DFT results

Y2HfN3 (P-3m1, no. 164) was studied in PBEsol+SOC, where its superconducting gap Δ equals 0.037 meV, its λL equals 44 nm, its SC coherence length (ξ) equals 3600 nm, its phonon-enhanced Sommerfeld coefficient equals 3.5 mJ/(K² mol of formula units), its spin-summed Fermi-level DOS equals 0.18 per eV per atom and its plasma frequency ωp equals 5.3 eV.
Within PBEsol+SOC, CrB-type ThRu is found to have a superconducting gap Δ of 0.017 meV, a λL of 63 nm, a SC coherence length (ξ) of 3800 nm, a phonon-enhanced Sommerfeld coefficient of 4.2 mJ/(K² mol of formula units), a spin-summed Fermi-level DOS of 0.64 per eV per atom and a plasma frequency ωp of 3.7 eV.
CaBi (P63/mmc) was studied in r2SCAN, where its superconducting gap Δ equals 0.022 meV, its spread in the pairing gap Δ equals 260 %, its λL equals 49 nm, its SC coherence length (ξ) equals 7300 nm, its phonon-enhanced Sommerfeld coefficient equals 1.7 mJ/(K² mol of formula units) and its spin-summed Fermi-level DOS equals 0.26 per eV per atom.
LaPt2Zn2 (I4/mmm, no. 139) was studied in r2SCAN, where its superconducting gap Δ equals 0.061 meV, its λL equals 46 nm, its SC coherence length (ξ) equals 1600 nm, its phonon-enhanced Sommerfeld coefficient equals 7.2 mJ/(K² mol of formula units), its spin-summed Fermi-level DOS equals 0.41 per eV per atom and its plasma frequency ωp equals 5.2 eV.
Within r2SCAN, CaZn2 (P63/mmc) is found to have a superconducting gap Δ of 0.052 meV, a λL of 50 nm, a SC coherence length (ξ) of 1800 nm, a phonon-enhanced Sommerfeld coefficient of 4.0 mJ/(K² mol of formula units), a spin-summed Fermi-level DOS of 0.40 per eV per atom and a plasma frequency ωp of 4.7 eV.
Within PBEsol+SOC, B19 MoIr is found to have a superconducting gap Δ of 0.14 meV, a spread in the pairing gap Δ of 72 %, a λL of 37 nm, a SC coherence length (ξ) of 610 nm, a phonon-enhanced Sommerfeld coefficient of 4.6 mJ/(K² mol of formula units) and a spin-summed Fermi-level DOS of 0.67 per eV per atom.
Within r2SCAN, LaAu2 (P6/mmm, no. 191) is found to have a superconducting gap Δ of 0.18 meV, a spread in the pairing gap Δ of 51 %, a λL of 51 nm, a SC coherence length (ξ) of 400 nm, a phonon-enhanced Sommerfeld coefficient of 8.1 mJ/(K² mol of formula units) and a spin-summed Fermi-level DOS of 0.70 per eV per atom.
delta-FeAl3Si2 (Pbcn, no. 60) was studied in r2SCAN, where its superconducting gap Δ equals 0.32 meV, its spread in the pairing gap Δ equals 40 %, its λL equals 89 nm, its SC coherence length (ξ) equals 160 nm, its phonon-enhanced Sommerfeld coefficient equals 6.4 mJ/(K² mol of formula units) and its spin-summed Fermi-level DOS equals 0.30 per eV per atom.
AlB2-type TaB2 (P6/mmm) was studied in PBEsol+SOC, where its superconducting gap Δ equals 1.8 meV, its spread in the pairing gap Δ equals 40 %, its λL equals 30 nm, its SC coherence length (ξ) equals 57 nm, its phonon-enhanced Sommerfeld coefficient equals 4.2 mJ/(K² mol of formula units) and its spin-summed Fermi-level DOS equals 0.31 per eV per atom.
Within r2SCAN, YZr2N3 (I4/mmm, no. 139) is found to have a superconducting gap Δ of 1.3 meV, a spread in the pairing gap Δ of 38 %, a λL of 41 nm, a SC coherence length (ξ) of 85 nm, a phonon-enhanced Sommerfeld coefficient of 6.0 mJ/(K² mol of formula units) and a spin-summed Fermi-level DOS of 0.25 per eV per atom.
B2 ScCu was studied in r2SCAN, where its superconducting gap Δ equals 0.10 meV, its λL equals 43 nm, its SC coherence length (ξ) equals 780 nm, its phonon-enhanced Sommerfeld coefficient equals 4.3 mJ/(K² mol of formula units), its spin-summed Fermi-level DOS equals 0.62 per eV per atom and its plasma frequency ωp equals 5.5 eV.
Sc5AsSe4 (Immm, no. 71) was studied in r2SCAN, where its superconducting gap Δ equals 0.48 meV, its spread in the pairing gap Δ equals 64 %, its λL equals 48 nm, its SC coherence length (ξ) equals 170 nm, its phonon-enhanced Sommerfeld coefficient equals 21 mJ/(K² mol of formula units) and its spin-summed Fermi-level DOS equals 0.54 per eV per atom.